KZnSbS3 in P21/m by hybrid DFT (HSE06) -> theoretical band gap 2.59 eV
Al2Fe2Y2C in C2/m by DFT (r2SCAN) -> states at the Fermi level per eV per atom of its element (Y 4d) 0.46, states at the Fermi level per eV per atom of its element (Fe 3d) 0.52, states at the Fermi level per eV per atom of its element (Al 3p) 0.29, states at the Fermi level per eV per atom of its element (C 2p) 0.12